{"compound": "Zr₃NiP₂", "space_group": "Pnma", "method": "r2SCAN", "energy above the convex hull [meV atom⁻¹]": 18, "E_coh [eV/atom]": 5.99, "total density of states (TDOS) at EF [per eV per atom]": 0.56, "bare Sommerfeld coefficient [mJ/(mol K²)]": 7.86, "D_calc [g/cm³]": 6.51}
{"compound": "Hf₅VSi₄", "space_group": "P4/m", "method": "r2SCAN", "energy above the convex hull [meV atom⁻¹]": 30, "E_coh [eV/atom]": 6.31, "total density of states (TDOS) at EF [per eV per atom]": 0.39, "bare Sommerfeld coefficient [mJ/(mol K²)]": 9.1, "D_calc [g/cm³]": 10.15, "formation energy per atom including spin-orbit coupling [eV/atom]": -0.801}
{"compound": "BaSrCa₂Au", "space_group": "P4/mmm", "method": "r2SCAN", "energy above the convex hull [meV atom⁻¹]": 59, "E_coh [eV/atom]": 2.62, "total density of states (TDOS) at EF [per eV per atom]": 0.73, "bare Sommerfeld coefficient [mJ/(mol K²)]": 8.60, "D_calc [g/cm³]": 3.74, "formation energy per atom including spin-orbit coupling [eV/atom]": -0.343}
{"compound": "HfVN", "space_group": "P4/nmm", "method": "r2SCAN", "energy above the convex hull [meV atom⁻¹]": 0.0, "E_coh [eV/atom]": 6.64, "total density of states (TDOS) at EF [per eV per atom]": 0.33, "bare Sommerfeld coefficient [mJ/(mol K²)]": 2.31, "D_calc [g/cm³]": 10.88, "formation energy per atom including spin-orbit coupling [eV/atom]": -1.365}
{"compound": "MgAuO₂", "space_group": "Cmmm", "method": "r2SCAN", "energy above the convex hull [meV atom⁻¹]": 66, "E_coh [eV/atom]": 4.20, "total density of states (TDOS) at EF [per eV per atom]": 0.11, "bare Sommerfeld coefficient [mJ/(mol K²)]": 1.08, "D_calc [g/cm³]": 8.77, "formation energy per atom including spin-orbit coupling [eV/atom]": -1.513}
{"compound": "Ba₂Pd₃P", "space_group": "Pmm2", "method": "r2SCAN", "energy above the convex hull [meV atom⁻¹]": 95, "E_coh [eV/atom]": 4.08, "total density of states (TDOS) at EF [per eV per atom]": 0.44, "bare Sommerfeld coefficient [mJ/(mol K²)]": 6.30, "D_calc [g/cm³]": 6.83}
{"compound": "CaYPt₄In₂", "space_group": "P6̄m2", "method": "r2SCAN", "energy above the convex hull [meV atom⁻¹]": 40, "E_coh [eV/atom]": 5.16, "total density of states (TDOS) at EF [per eV per atom]": 0.37, "bare Sommerfeld coefficient [mJ/(mol K²)]": 7.04, "D_calc [g/cm³]": 11.65, "formation energy per atom including spin-orbit coupling [eV/atom]": -0.909}
{"compound": "C14 Laves phase Li₂Ca", "space_group": "P6₃/mmc", "method": "r2SCAN", "energy above the convex hull [meV atom⁻¹]": 0.0, "E_coh [eV/atom]": 1.77, "total density of states (TDOS) at EF [per eV per atom]": 0.65, "bare Sommerfeld coefficient [mJ/(mol K²)]": 4.56, "D_calc [g/cm³]": 1.05}
{"compound": "BaFe₂H₆", "space_group": "P6/mmm", "method": "r2SCAN", "energy above the convex hull [meV atom⁻¹]": 10, "E_coh [eV/atom]": 3.08, "total density of states (TDOS) at EF [per eV per atom]": 0.16, "bare Sommerfeld coefficient [mJ/(mol K²)]": 3.33, "D_calc [g/cm³]": 4.57}
{"compound": "CaIr₂", "space_group": "P6₃/mmc", "method": "r2SCAN", "energy above the convex hull [meV atom⁻¹]": 0.0, "E_coh [eV/atom]": 5.99, "total density of states (TDOS) at EF [per eV per atom]": 0.70, "bare Sommerfeld coefficient [mJ/(mol K²)]": 4.92, "D_calc [g/cm³]": 13.28, "formation energy per atom including spin-orbit coupling [eV/atom]": -0.550}
{"compound": "MnTi₄Se₈", "space_group": "R3̄m", "method": "r2SCAN", "energy above the convex hull [meV atom⁻¹]": 33, "E_coh [eV/atom]": 4.49, "total density of states (TDOS) at EF [per eV per atom]": 0.46, "bare Sommerfeld coefficient [mJ/(mol K²)]": 14.2, "D_calc [g/cm³]": 5.09}
{"compound": "Cu2SiSe3", "space_group": "Imm2", "method": "r2SCAN", "energy above the convex hull [meV atom⁻¹]": 27, "E_coh [eV/atom]": 3.69, "total density of states (TDOS) at EF [per eV per atom]": 0.05, "bare Sommerfeld coefficient [mJ/(mol K²)]": 0.78, "D_calc [g/cm³]": 5.24, "lab value": "Cu2SiSe3 (β, monoclinic, Cc): density = 5.237 g/cm³ (X-ray density)"}
{"compound": "La₂Zn₃Ge₆", "space_group": "Cmcm", "method": "r2SCAN", "energy above the convex hull [meV atom⁻¹]": 0.0, "E_coh [eV/atom]": 3.72, "total density of states (TDOS) at EF [per eV per atom]": 0.23, "bare Sommerfeld coefficient [mJ/(mol K²)]": 5.9, "D_calc [g/cm³]": 6.73}
{"compound": "AgGaTe2", "space_group": "R3m", "method": "r2SCAN+rVV10", "energy above the convex hull [meV atom⁻¹]": 106, "E_coh [eV/atom]": 3.00, "total density of states (TDOS) at EF [per eV per atom]": 0.18, "bare Sommerfeld coefficient [mJ/(mol K²)]": 1.72, "D_calc [g/cm³]": 5.85, "formation energy per atom including spin-orbit coupling [eV/atom]": -0.192, "lab value": "AgGaTe2 (I-42d): cohesive energy = 2.81 eV per atom (mass spectrometry), formation enthalpy = -119.6 kJ/mol (298 K, EMF); AgGaTe2 (chalcopyrite, I-42d): density = 6.05 g/cm³ (X-ray)"}
{"compound": "Cu₃Au₇Al₂", "space_group": "P1̄", "method": "r2SCAN", "energy above the convex hull [meV atom⁻¹]": 56, "E_coh [eV/atom]": 3.71, "total density of states (TDOS) at EF [per eV per atom]": 0.26, "bare Sommerfeld coefficient [mJ/(mol K²)]": 7.2, "D_calc [g/cm³]": 13.95, "formation energy per atom including spin-orbit coupling [eV/atom]": -0.154}
{"compound": "FeCo₂Ni₃", "space_group": "P2₁/m", "method": "r2SCAN", "energy above the convex hull [meV atom⁻¹]": 84, "E_coh [eV/atom]": 4.69, "total density of states (TDOS) at EF [per eV per atom]": 0.88, "bare Sommerfeld coefficient [mJ/(mol K²)]": 12.42, "D_calc [g/cm³]": 8.95}
{"compound": "Y₂MgAg₃", "space_group": "P3̄m1", "method": "r2SCAN", "energy above the convex hull [meV atom⁻¹]": 13, "E_coh [eV/atom]": 3.38, "total density of states (TDOS) at EF [per eV per atom]": 0.62, "bare Sommerfeld coefficient [mJ/(mol K²)]": 8.70, "D_calc [g/cm³]": 6.58}
{"compound": "Th2BeSiC", "space_group": "P21/m", "method": "r2SCAN", "energy above the convex hull [meV atom⁻¹]": 0.0, "E_coh [eV/atom]": 6.19, "total density of states (TDOS) at EF [per eV per atom]": 0.33, "bare Sommerfeld coefficient [mJ/(mol K²)]": 3.85, "D_calc [g/cm³]": 8.65, "formation energy per atom including spin-orbit coupling [eV/atom]": -0.603}
{"compound": "Sr₂Au₄Sn₃Ge", "space_group": "P4̄m2", "method": "r2SCAN", "energy above the convex hull [meV atom⁻¹]": 19, "E_coh [eV/atom]": 3.65, "total density of states (TDOS) at EF [per eV per atom]": 0.36, "bare Sommerfeld coefficient [mJ/(mol K²)]": 8.6, "D_calc [g/cm³]": 9.48, "formation energy per atom including spin-orbit coupling [eV/atom]": -0.562}
{"compound": "HfVSn₄", "space_group": "I4/mcm", "method": "r2SCAN", "energy above the convex hull [meV atom⁻¹]": 105, "E_coh [eV/atom]": 4.09, "total density of states (TDOS) at EF [per eV per atom]": 0.42, "bare Sommerfeld coefficient [mJ/(mol K²)]": 5.94, "D_calc [g/cm³]": 8.61, "formation energy per atom including spin-orbit coupling [eV/atom]": -0.077}
{"compound": "Ca₄Pd₄Si₃", "space_group": "C2/c", "method": "r2SCAN", "energy above the convex hull [meV atom⁻¹]": 0.0, "E_coh [eV/atom]": 4.37, "total density of states (TDOS) at EF [per eV per atom]": 0.35, "bare Sommerfeld coefficient [mJ/(mol K²)]": 9.0, "D_calc [g/cm³]": 5.09}
{"compound": "Zr₅Co₂In₄", "space_group": "Pbam", "method": "r2SCAN", "energy above the convex hull [meV atom⁻¹]": 0.0, "E_coh [eV/atom]": 4.75, "total density of states (TDOS) at EF [per eV per atom]": 0.31, "bare Sommerfeld coefficient [mJ/(mol K²)]": 8.1, "D_calc [g/cm³]": 7.89}
{"compound": "Ca₂IrO₄", "space_group": "Cmmm", "method": "r2SCAN", "energy above the convex hull [meV atom⁻¹]": 37, "E_coh [eV/atom]": 5.49, "total density of states (TDOS) at EF [per eV per atom]": 0.12, "bare Sommerfeld coefficient [mJ/(mol K²)]": 2.03, "D_calc [g/cm³]": 5.58, "formation energy per atom including spin-orbit coupling [eV/atom]": -2.267}
{"compound": "Ba₂Ir₂GaSn₃", "space_group": "Cm", "method": "r2SCAN", "energy above the convex hull [meV atom⁻¹]": 46, "E_coh [eV/atom]": 4.46, "total density of states (TDOS) at EF [per eV per atom]": 0.57, "bare Sommerfeld coefficient [mJ/(mol K²)]": 10.64, "D_calc [g/cm³]": 8.65, "formation energy per atom including spin-orbit coupling [eV/atom]": -0.588}